VSeS (R-3m) was studied in r²SCAN+rVV10, where its ρλ product along the least favorable axis equals 646 ×10⁻¹⁶ Ω m² and its current spin polarisation P equals -42 %.

SnTe3 (Cmcm) was studied in r²SCAN+rVV10, where its band center ε_5p − EF of occupied Te states equals -2.92 eV.

Within r²SCAN+rVV10 and r²SCAN, Ba2MgHfS5 (Cmc21) is found to have a square of the largest thickness-shear coupling factor k of 1.5 %, a largest thin-film piezoelectric coefficient e31,f of 0.38 C m⁻² and a maximum harvesting FOM (e31,f)²/(ε_0ε_r) of 1.2 GPa.

Within r2SCAN meta-GGA, RhSbTe (P213) is found to have a vib. free energy (50 K) of 29 meV atom⁻¹, a vib. free energy (100 K) of 25 meV atom⁻¹, a vib. free energy (200 K) of 6 meV atom⁻¹, a vib. free energy (298 K) of -24 meV atom⁻¹, a vib. free energy (600 K) of -160 meV atom⁻¹ and a vib. free energy (1000 K) of -400 meV atom⁻¹.

C12H14I6N2 (P-1) was studied in r²SCAN+rVV10, where its energy separation between the two highest valence bands equals 0.13 eV.

Within rigid-ion Morse (force field), B1 strontium oxide (-2.4% uniaxial strain along [111], other dimensions held) is found to have an E_strain of 3.535 meV atom⁻¹ and a longitudinal stress in uniaxial tension (+) or compression (−) of -2.791 GPa.

N on O's site in BaSc2Si3O10 (P21/m) (site 4f at 0.46 0.14 0.17) was studied in r²SCAN with HSE06 band edges (remark: further charges may be stable), where its trap level Et − Ev (0/-) equals 2.50 eV and its trap depth Ec − Et (0/-) equals 4.34 eV.

Within r2SCAN meta-GGA, LaPd5Sn2 (Immm) is found to have a Fermi-level DOS projected onto La 5d orbitals (per eV per La atom) of 0.38, a Fermi-level DOS projected onto La 4f orbitals (per eV per La atom) of 0.044, a Fermi-level DOS projected onto Pd 4d orbitals (per eV per Pd atom) of 0.30, a Fermi-level DOS projected onto Sn 5s orbitals (per eV per Sn atom) of 0.071 and a Fermi-level DOS projected onto Sn 5p orbitals (per eV per Sn atom) of 0.67.

Within r²SCAN+rVV10, KGdGeS4 (P21) (at 300 K) is found to have a lattice thermal conductivity of 1.1 W/m·K, an isotopically pure lattice thermal conductivity of 1.1 W/m·K, a lattice thermal conductivity κL for 100 nm grains of 0.86 W/m·K, a thermal diffusivity due to phonons of 0.72 mm²/s, a CV per unit volume of 1.51 MJ/(m³ K) and a heat-capacity-weighted anharmonic phonon linewidth as a percentage of frequency of 3.0.

Within r²SCAN+U, CuFe3(PO4)4 (Pm) is found to have a distance to the convex hull of 51 meV atom⁻¹ and a calculated density of 3.61 g cm⁻³.

Within r2SCAN meta-GGA, AuP2 (Cmmm) is found to have an imaginary part of the dielectric constant due to interband transitions at 3 eV of 11 and an imaginary part of the dielectric constant due to interband transitions at 5 eV of 11.

Measurements on MnFe2O4 (Fd-3m) find a bulk modulus of 185 GPa (spinel). jacobsite (manganese ferrite) was studied in r²SCAN+U, where its K0 equals 172 GPa.

Within r2SCAN meta-GGA, a-Al2O3 with a largely disordered BaLu metal gate, with 7 O/nm² at the interface (remark: a learned potential made the glass; this method failed its lab check) is found to have an EWF of 2.938 eV.

YScIn2N4 (P4mm) (-2% biaxial strain in the (001) plane) was studied in vdW-DF3-opt1, where its E_strain equals 10.13 meV atom⁻¹ and its average of the two in-plane principal stresses (tension taken as positive) equals -6.332 GPa.

Sc3Mg2Ru (P4/mmm) was studied in r2SCAN meta-GGA, where its real part of the dielectric function at 633 nm equals -3.0 and its imaginary part of the relative permittivity at 633 nm equals 16.

RhTi4S8 (C2/m) was studied in r2SCAN meta-GGA, where its elastic stiffness C11 equals 122 GPa, its elastic stiffness C12 equals 44.0 GPa, its elastic stiffness C13 equals 39.0 GPa, its elastic stiffness C22 equals 164 GPa, its elastic stiffness C23 equals 43.3 GPa and its elastic stiffness C33 equals 163 GPa.